DFT results

## CsNaThI₆ (P3̄1c, No. 163)
r²SCAN+rVV10 results
volume of the unit cell: 900.7 Å³
number of formula units Z: 2

## Ag2PbSeTe2 (Cmc21)
DFT-r2SCAN results
volume of the unit cell (Z = 4): 785.8 Å³

## Mo₄AgGeC₂ (P6̄m2, No. 187)
MACE-MPA-0 (machine-learned potential) results
volume of the unit cell: 107.3 Å³
number of atoms in the cell: 8

## Cs₂UAsSe₆ (P3̄m1, No. 164)
r²SCAN+rVV10 results
volume of the unit cell: 312.1 Å³
number of atoms in the cell: 10

## CaPb₂Se₃ (I4/mmm, No. 139)
DFT-PBEsol results
volume of the unit cell: 329.9 Å³
number of atoms in the cell: 12

## PdAu₆In (I4/mmm, No. 139)
r²SCAN+D3(BJ)-ATM results
volume of the unit cell (Z = 2): 277.7 Å³
volume per atom: 17.36 Å³

## TiMo₅N₆ (I4/mmm, No. 139)
DFT-r2SCAN results
volume of the unit cell: 275.3 Å³
number of atoms in the cell: 24

## Ti₃MoIn₂ (P4/mmm, No. 123)
r²SCAN-L results
volume of the unit cell: 108.5 Å³
number of atoms in the cell: 6

## ScGaF6 (Fm-3m)
DFT-r2SCAN results
volume of the unit cell (Z = 4): 472.6 Å³

## GeMg4O5 (I4/mmm)
DFT-r2SCAN results
volume of the unit cell: 204.5 Å³
number of formula units Z: 2

## RaLaCuSe₃ (Cmcm, No. 63)
DFT-r2SCAN results
volume of the unit cell (Z = 4): 696.2 Å³

## Pb₃C₂Ge (Imm2, No. 44)
HSEsol+SOC results
volume of the unit cell (Z = 2): 256.1 Å³